| Compound | Space group | System | Method | Remark | Result |
|---|---|---|---|---|---|
| CaLaPt8B2 | P6/mmm | - | r2SCAN | - | ΔEf -0.85 eV atom⁻¹ |
| Ba2SiSe2S2 | P21/m, no. 11 | temperature: 300 K | r²SCAN+rVV10 | - | lattice contribution to the thermal conductivity 0.51 W m-1 K-1; lattice thermal conductivity without isotope scattering 0.51 W m-1 K-1; κph with boundary scattering for 100 nm grains 0.46 W m-1 K-1; lattice heat diffusivity 0.37 mm²/s; volumetric heat capacity at constant volume 1.36 MJ/(m³ K); heat-capacity-weighted mean anharmonic linewidth relative to frequency (%) 6.7 |
| MnTcCl6 | C2 | - | r²SCAN+U+rVV10 | - | 3d-projected electron count per Mn site in the occupied bands 5.2; DOS-weighted average of E − E_VBM over occupied Mn 3d states -2.65 eV; 4d-projected electron count per Tc site in the occupied bands 5.1; DOS-weighted average of E − E_VBM over occupied Tc 4d states -3.00 eV; 3p-projected electron count per Cl site in the occupied bands 5.4; DOS-weighted average of E − E_VBM over occupied Cl 3p states -2.50 eV |
| U2FeAl20 | I-42m, no. 121 | - | r2SCAN | - | average partial charge on uranium by Bader partitioning 0.60 e; average partial charge on aluminum by Bader partitioning 0.24 e |
| RuOCl2 | Immm, no. 71 | - | r²SCAN+rVV10 | - | energy above the convex hull 0.0 meV atom⁻¹; atomisation energy per atom 4.03 eV atom⁻¹; D_calc 4.30 g/cc |
| Ba6Bi3As | P21/c, no. 14 | - | r²SCAN+rVV10 | - | distance between the nearest barium and arsenic atoms 3.20 angstrom; distance between the nearest barium and bismuth atoms 3.41 angstrom |
| AcGaTiO5 | C2/c, no. 15 | - | r2SCAN | - | electron density-of-states effective mass 1.7 mₑ; effective density of states for electrons at T = 300 K 5.6e+19 per cm³; splitting between the lowest and second-lowest conduction bands 0.11 eV; hole eff. mass 3.0 mₑ; hole DOS mass mdh 6.1 mₑ; Nv at 300 K 3.8e+20 per cm³ |
| Hg3ZnS3Se | Pm, no. 6 | - | MACE-MPA-0 (machine-learned potential) | - | B0 48 GPa |
| Ge4SSeTe2 | R3m, no. 160 | at a pressure of 6 GPa | MS2 | - | average volume per atom 21.2 Å3/atom |
| GdGaO3 (100)/ferroelectric orthorhombic ZrO2 (110) heterojunction | - | - | r²SCAN+rVV10 with HSE06 band edges | 4f levels left out | hole barrier from GdGaO3 into ZrO2 0.30 eV; electron barrier from ZrO2 into GdGaO3 0.62 eV |
| EuY2S3 | P-3m1, no. 164 | - | r2SCAN | - | distance between the nearest yttrium and sulfur atoms 2.76 angstrom; distance between the nearest europium and sulfur atoms 2.89 angstrom |
| Pd3Tl | P63/mmc, no. 194 | - | r2SCAN | - | computed band gap 0.00 eV |
| Zr6CO | R32 | - | r2SCAN | - | real part of the dielectric function at 633 nm 1.4; optical dielectric constant (imaginary part, 633 nm) 20 |
| ScHf3Al8 | R3m | - | r2SCAN | - | Al–Al nearest-neighbor distance 2.63 angstrom; distance between the nearest hafnium and aluminum atoms 3.07 angstrom; distance between the nearest scandium and aluminum atoms 3.09 angstrom |
| KCu2(SO4)2(OH)2 | C2/m, no. 12 | - | HSE06 | - | computed band gap 2.21 eV |
| Li (111)/AlTi4N3 (0001) interface | - | - | r²SCAN+rVV10 | - | W_sep 2.23 J m-2; minimum interfacial distance 2.85 angstrom; contact potential difference Φ(Li) − Φ(AlTi4N3) -2.00 eV |
| YSb3O9 | Cmcm, no. 63 | - | HSE06 | - | computed band gap 3.54 eV |
| Hf3PtCu2 | P4/mmm | - | vdW-DF-cx | - | near-Fermi-level density of states (DOS, window half-width ≈ 0.2 eV) 0.913 states/eV per atom |
| Li2ErYSe4 | P2/m, no. 10 | - | r2SCAN | - | electron density-of-states effective mass 0.94 mₑ; effective density of states for electrons at T = 300 K 2.3e+19 per cm³; splitting between the lowest and second-lowest conduction bands 0.02 eV; hole eff. mass 0.78 mₑ; hole DOS mass mdh 2.2 mₑ; Nv at 300 K 8e+19 per cm³ |
| Ba2Au3Ga | Pmm2 | - | LDA | - | near-Fermi-level density of states (DOS, window half-width ≈ 0.2 eV) 0.564 states/eV per atom |
| In4NPAs2 | P-42m, no. 111 | S_As, 1 out of 8 | PBEsol | - | ΔE_sub -1.03 eV |
| RbCuZrTe3 | Cmcm | - | r2SCAN | - | average volume per atom 31.2 Å3/atom |
| thallium trichlorostannate | R-3, no. 148 | - | r²SCAN+rVV10 | - | energy above the convex hull 34 meV atom⁻¹; atomisation energy per atom 3.15 eV atom⁻¹; D_calc 4.56 g/cc; ΔHf (incl. SOC) -1.160 eV atom⁻¹ |
| SrY5Se6 | C2/m | - | r²SCAN+rVV10 | - | fraction of daylight transmitted by a 10-nm-thick film 83 %; hyperbolic bandwidth 0.00 eV; mean ε2 over 800–2500 nm (interband only, no Drude term) 8.6 |